Formula  Space group  Functional  Relative width of the superconducting gap distribution on the Fermi surface in r2SCAN, with any spin-orbit coupling correction [%]  Clean-limit λL (r2SCAN, SOC-corrected where applicable) [nm]  Clean-limit coherence length (r2SCAN, with any SOC correction) [nm]  λ × mean-squared phonon energy from r2SCAN (SOC correction included, if any) [meV²]  α²F-weighted log-average phonon energy from r2SCAN, including any correction for SOC [meV]
Si1 Te2  P3̄m1, No. 164  Eliashberg theory (on r2SCAN's linear response, with PBEsol's spin-orbit correction)  26  84  91  220  10.3